Mg2SrUO6 [R-3] by PBEsol -> elastic tensor component C33 231.1 GPa, elastic tensor component C44 46.04 GPa, Poisson's ratio (Hill) 0.303, polycrystalline longitudinal sound velocity 5.890 km/s, vt (polycrystal) 3.130 km/s, Debye temperature from elastic constants 433.9 K